First-principles data

TiSn3S8 (space group P3m1) | r²SCAN+D3(BJ) | conventional cell volume: 265.8 Å³ | number of formula units Z: 1 | volume per atom: 22.15 Å³
cubic zirconium dioxide | PBE | conventional cell volume (12 atoms): 132.8 Å³
AuSbO<sub>2</sub> (space group P2<sub>1</sub>/m, #11) | LDA | conventional cell volume: 122.8 Å³ | number of atoms in the cell: 8
RuMoWV (space group F-43m, #216) | r2SCAN | conventional cell volume (Z = 4): 233.3 Å³ | volume per atom: 14.58 Å³
Nb<sub>3</sub>CaO<sub>6</sub> (space group Immm, #71) | r2SCAN | conventional cell volume: 487.6 Å³ | number of atoms in the cell: 40
AlGa<sub>4</sub>TlSb<sub>6</sub> (space group P3m1, #156) | PBEsol | conventional cell volume (12 atoms): 359.2 Å³
ZrTaTi6 (space group Amm2) | MACE-MPA-0 (machine-learned potential) | conventional cell volume (Z = 2): 287.6 Å³
antiperovskite HgMn<sub>3</sub>N | r2SCAN (remark: not the ground state) | conventional cell volume (Z = 1): 66.95 Å³